PET-MAD-S 1.6 (machine-learned potential) predicts that Zn2BeMgTe4 [P3m1, No. 156] has an E_form of -0.64 eV per atom.
r2SCAN+rVV10 gives ScAgCaCl6 [P-31c, No. 163] an E_form of -2.19 eV per atom.